| Crystal | Symmetry | Method | Result |
|---|---|---|---|
| SrLiSeI | R-3m | r2SCAN+rVV10 | monolayer ionization energy 6.93 eV; monolayer electron affinity χ 3.30 eV; geometric thickness of one layer (without vdW radii) 10.93 Å; layer strain upon isolation from the bulk 0.0 %; centre-to-centre layer separation in the crystal 14.37 Å; nearest atom-pair distance across the interlayer gap 4.30 Å |
| CaTe2F10 | C2/c | r2SCAN+rVV10 | monolayer ionization energy 8.33 eV; monolayer electron affinity χ 2.74 eV; geometric thickness of one layer (without vdW radii) 7.00 Å; centre-to-centre layer separation in the crystal 8.17 Å; nearest atom-pair distance across the interlayer gap 2.65 Å |